DFT results

r²SCAN gives the (010) β-Cu₄BaS₃ surface (Ba termination above 2 S) an outward relaxation of surface Ba atoms relative to the slab center of -0.99 Å.